Simulation summary

Na<sub>2</sub>MnUN<sub>4</sub> in P2/m by r2SCAN shifted to the HSE06 gap → computed excess of the optical onset over the energy gap 0.37 eV, direct absorption onset at α = 10 μm⁻¹ 2.23 eV, α<sub>dir</sub>(589 nm) 4.4 per μm, η<sub>max</sub> of an ideal 0.5 μm thick solar cell (direct transitions only) 21.9 %
Na<sub>6</sub>Mn<sub>3</sub>Br<sub>14</sub> in P3 by r2SCAN+U+rVV10 shifted to the HSE06 gap → computed excess of the optical onset over the energy gap 0.05 eV, direct absorption onset at α = 10 μm⁻¹ 1.91 eV, α<sub>dir</sub>(589 nm) 7.5 per μm, η<sub>max</sub> of an ideal 0.5 μm thick solar cell (direct transitions only) 31.2 %
Ba2MgBi2 in Ibam by r2SCAN+rVV10 shifted to the HSE06 gap → computed excess of the optical onset over the energy gap 0.12 eV, direct absorption onset at α = 10 μm⁻¹ 1.83 eV, α<sub>dir</sub>(589 nm) 19 per μm, η<sub>max</sub> of an ideal 0.5 μm thick solar cell (direct transitions only) 28.8 %
AgSnTeO<sub>6</sub> in C2/c by r2SCAN shifted to the HSE06 gap → computed excess of the optical onset over the energy gap 0.09 eV, direct absorption onset at α = 10 μm⁻¹ 2.01 eV, α<sub>dir</sub>(589 nm) 26 per μm, η<sub>max</sub> of an ideal 0.5 μm thick solar cell (direct transitions only) 21.9 %
CdRhPuO6 in P-31c by r2SCAN shifted to the HSE06 gap → computed excess of the optical onset over the energy gap 0.10 eV, direct absorption onset at α = 10 μm⁻¹ 1.82 eV, α<sub>dir</sub>(589 nm) 16 per μm, η<sub>max</sub> of an ideal 0.5 μm thick solar cell (direct transitions only) 25.5 %
AgIrTe<sub>2</sub> in R-3m by r2SCAN+rVV10 shifted to the HSE06 gap → computed excess of the optical onset over the energy gap 0.97 eV, direct absorption onset at α = 10 μm⁻¹ 1.80 eV, α<sub>dir</sub>(589 nm) 24 per μm, η<sub>max</sub> of an ideal 0.5 μm thick solar cell (direct transitions only) 8.6 %
Rb<sub>2</sub>PbU<sub>3</sub>S<sub>8</sub> in R3m by r2SCAN+rVV10 shifted to the HSE06 gap → computed excess of the optical onset over the energy gap 0.14 eV, direct absorption onset at α = 10 μm⁻¹ 2.34 eV, α<sub>dir</sub>(589 nm) 0.00 per μm, η<sub>max</sub> of an ideal 0.5 μm thick solar cell (direct transitions only) 15.6 %
BaCoTe2O8 in C2/m by r2SCAN+U shifted to the HSE06 gap → computed excess of the optical onset over the energy gap 0.69 eV, direct absorption onset at α = 10 μm⁻¹ 3.97 eV, α<sub>dir</sub>(589 nm) 0.00 per μm, η<sub>max</sub> of an ideal 0.5 μm thick solar cell (direct transitions only) 3.6 %
MnScInSe<sub>3</sub> in Cmcm by r2SCAN+rVV10 shifted to the HSE06 gap → computed excess of the optical onset over the energy gap 0.32 eV, direct absorption onset at α = 10 μm⁻¹ 2.43 eV, α<sub>dir</sub>(589 nm) 4.8 per μm, η<sub>max</sub> of an ideal 0.5 μm thick solar cell (direct transitions only) 18.8 %
CaIn2S4 in Cmcm by r2SCAN shifted to the HSE06 gap → computed excess of the optical onset over the energy gap 0.40 eV, direct absorption onset at α = 10 μm⁻¹ 3.02 eV, α<sub>dir</sub>(589 nm) 1.1 per μm, η<sub>max</sub> of an ideal 0.5 μm thick solar cell (direct transitions only) 16.8 %
Rb2SrNpS4 in P2/m by r2SCAN+rVV10 shifted to the HSE06 gap → computed excess of the optical onset over the energy gap 0.37 eV, direct absorption onset at α = 10 μm⁻¹ 3.26 eV, α<sub>dir</sub>(589 nm) 0.00 per μm, η<sub>max</sub> of an ideal 0.5 μm thick solar cell (direct transitions only) 6.8 %
C34H32CoN6O6 in P-1 by r2SCAN+rVV10 shifted to the HSE06 gap → computed excess of the optical onset over the energy gap 0.01 eV, direct absorption onset at α = 10 μm⁻¹ 4.11 eV, α<sub>dir</sub>(589 nm) 0.00 per μm, η<sub>max</sub> of an ideal 0.5 μm thick solar cell (direct transitions only) 11.7 %
lithium manganese(III,IV) oxide (LiMn<sub>2</sub>O<sub>4</sub>) in C2/m by r2SCAN+U shifted to the HSE06 gap → computed excess of the optical onset over the energy gap 0.37 eV, direct absorption onset at α = 10 μm⁻¹ 2.89 eV, α<sub>dir</sub>(589 nm) 0.00 per μm, η<sub>max</sub> of an ideal 0.5 μm thick solar cell (direct transitions only) 10.9 %
GdLuCu2O2S2 in P4mm by r2SCAN shifted to the HSE06 gap → computed excess of the optical onset over the energy gap 0.05 eV, direct absorption onset at α = 10 μm⁻¹ 3.41 eV, α<sub>dir</sub>(589 nm) 0.00 per μm, η<sub>max</sub> of an ideal 0.5 μm thick solar cell (direct transitions only) 9.7 %
La<sub>3</sub>Ta<sub>2</sub>N<sub>5</sub>S<sub>2</sub> in I4/mmm by r2SCAN shifted to the HSE06 gap → computed excess of the optical onset over the energy gap 0.16 eV, direct absorption onset at α = 10 μm⁻¹ 2.17 eV, α<sub>dir</sub>(589 nm) 9.5 per μm, η<sub>max</sub> of an ideal 0.5 μm thick solar cell (direct transitions only) 26.8 %
NaMgMnCl<sub>6</sub> in C2/c by r2SCAN+U shifted to the HSE06 gap → computed excess of the optical onset over the energy gap 0.06 eV, direct absorption onset at α = 10 μm⁻¹ 2.71 eV, α<sub>dir</sub>(589 nm) 0.091 per μm, η<sub>max</sub> of an ideal 0.5 μm thick solar cell (direct transitions only) 18.7 %
Zn2NiV3O8 in C2 by r2SCAN+U shifted to the HSE06 gap → computed excess of the optical onset over the energy gap 0.15 eV, direct absorption onset at α = 10 μm⁻¹ 2.09 eV, η<sub>max</sub> of an ideal 0.5 μm thick solar cell (direct transitions only) 19.9 %
CsTl in Fddd by r2SCAN shifted to the HSE06 gap → computed excess of the optical onset over the energy gap 0.12 eV, direct absorption onset at α = 10 μm⁻¹ 0.85 eV, α<sub>dir</sub>(589 nm) 53 per μm, η<sub>max</sub> of an ideal 0.5 μm thick solar cell (direct transitions only) 15.1 %
Y2SnTe4 in C2/m by r2SCAN+rVV10 shifted to the HSE06 gap → computed excess of the optical onset over the energy gap 0.59 eV, direct absorption onset at α = 10 μm⁻¹ 2.02 eV, α<sub>dir</sub>(589 nm) 19 per μm, η<sub>max</sub> of an ideal 0.5 μm thick solar cell (direct transitions only) 15.9 %
Ba<sub>4</sub>Te<sub>2</sub>SeS in P2/m by r2SCAN+rVV10 shifted to the HSE06 gap → computed excess of the optical onset over the energy gap 0.34 eV, direct absorption onset at α = 10 μm⁻¹ 2.97 eV, α<sub>dir</sub>(589 nm) 0.00 per μm, η<sub>max</sub> of an ideal 0.5 μm thick solar cell (direct transitions only) 7.9 %
Ba<sub>3</sub>Hf<sub>2</sub>Se<sub>7</sub> in Cmmm by r2SCAN+rVV10 shifted to the HSE06 gap → computed excess of the optical onset over the energy gap 0.50 eV, direct absorption onset at α = 10 μm⁻¹ 2.15 eV, α<sub>dir</sub>(589 nm) 8.8 per μm, η<sub>max</sub> of an ideal 0.5 μm thick solar cell (direct transitions only) 16.7 %
C<sub>7</sub>H<sub>8</sub>N<sub>2</sub>O<sub>3</sub> in Pnma by r2SCAN+rVV10 shifted to the HSE06 gap → computed excess of the optical onset over the energy gap 0.06 eV, direct absorption onset at α = 10 μm⁻¹ 2.42 eV, α<sub>dir</sub>(589 nm) 0.00 per μm, η<sub>max</sub> of an ideal 0.5 μm thick solar cell (direct transitions only) 10.2 %
Ho<sub>2</sub>GeI<sub>2</sub> in R-3m by r2SCAN+rVV10 shifted to the HSE06 gap (remark: 4f levels left out) → computed excess of the optical onset over the energy gap 0.46 eV, direct absorption onset at α = 10 μm⁻¹ 0.98 eV, α<sub>dir</sub>(589 nm) 29 per μm, η<sub>max</sub> of an ideal 0.5 μm thick solar cell (direct transitions only) 10.9 %
calcium wolframate (CaWO<sub>4</sub>) in P2<sub>1</sub>/c by r2SCAN shifted to the HSE06 gap → computed excess of the optical onset over the energy gap 0.29 eV, direct absorption onset at α = 10 μm⁻¹ 3.64 eV, α<sub>dir</sub>(589 nm) 0.00 per μm, η<sub>max</sub> of an ideal 0.5 μm thick solar cell (direct transitions only) 6.6 %